| crystal | symmetry | expt. | method | refractive index anisotropy (Δn) | refractive index |
|---|---|---|---|---|---|
| BiF3 | R-3, no. 148 | BiF3 (phase not stated): refractive index 1.74 (at 589 nm) | r2SCAN, of the electrons alone, at long wavelengths | 0.114 | 1.755 |
| TlPb2SbTe4 | Cmmm | - | r2SCAN, of the electrons alone | 0.104 | 5.183 |
| AgScS2 | P6_3mc, no. 186 | - | r2SCAN, of the electrons alone, at long wavelengths | 0.037 | 2.917 |
| HgSbAsS4 | P1, no. 1 | - | r2SCAN, of the electrons alone | 0.241 | 2.810 |
| MoTe4Br | P-1, no. 2 | - | r2SCAN, of the electrons alone, at long wavelengths | 0.592 | 3.202 |
| RbKPdTe2 | Pmmn, no. 59 | - | r2SCAN, of the electrons alone, at long wavelengths | 1.307 | 2.617 |
| LiIn(CO3)2 | R-3, no. 148 | - | HSE06, of the electrons alone, at long wavelengths | 0.225 | 1.688 |
| CsLiMoO4 | R3 | - | r2SCAN, of the electrons alone, at long wavelengths | 0.007 | 1.610 |
| Zn2P2S6 | C2/m, no. 12 | - | r2SCAN, of the electrons alone, at long wavelengths | 0.554 | 2.460 |
| phenacite (Be2SiO4) | - | size of the birefringence 0.016 (phenakite, single crystal, at 589 nm), refractive index 1.654 (phenacite, at 589 nm, single listed index) | r2SCAN, of the electrons alone, at long wavelengths | 0.014 | 1.656 |
| Cu3NbSe4 | I-42m | - | r2SCAN, of the electrons alone, at long wavelengths | 0.115 | 3.924 |
| LiBe2F5 | P21 | - | r2SCAN, of the electrons alone, at long wavelengths | 0.002 | 1.342 |